Computed values

According to r2SCAN+rVV10, La6NiCl11 (C2/m) has a volume of the unit cell (36 atoms) of 986.4 Å³ and a volume per atom of 27.40 Å³.

At the DFT-r2SCAN level, hcp Pd (P63/mmc) shows a volume of the unit cell of 30.11 Å³ and a number of atoms in the cell of 2.

According to DFT-r2SCAN, La4Ga2N (C2/m) has a volume of the unit cell (Z = 2) of 372.4 Å³ and a volume per atom of 26.60 Å³.

At the MACE-MPA-0 (machine-learned potential) level, Na2LiSbS4 (C2) shows a volume of the unit cell (48 atoms) of 1201 Å³.

At the MS-PBEl level, NbRu4Al (F-43m) shows a volume of the unit cell of 362.3 Å³ and a number of formula units Z of 4.

According to HISS, Hf4Zr2AlAs2 (Amm2) has a volume of the unit cell of 354.3 Å³ and a number of formula units Z of 2.

At the PET-OMAD-S (machine-learned potential) level, PtBiS (P213) shows a volume of the unit cell (12 atoms) of 248.1 Å³.

According to WC, CoSi (P4/mmm) has a volume of the unit cell of 21.07 Å³, a number of atoms in the cell of 2 and a volume per atom of 10.54 Å³.